DFT results

- YMgSi3 [Cmcm]: r2SCAN energy above the ground-state hull 122 meV per atom, cohesive energy (E_coh) 4.29 eV/atom, DOS(E_F) 0.41 per eV per atom, Sommerfeld constant without mass enhancement 4.80 mJ/(mol K²), theoretical density 3.44 g/cc
- BaLaNi2As2 [P-3m1]: r2SCAN energy above the ground-state hull 44 meV per atom, cohesive energy (E_coh) 4.52 eV/atom, DOS(E_F) 0.33 per eV per atom, Sommerfeld constant without mass enhancement 4.68 mJ/(mol K²), theoretical density 6.77 g/cc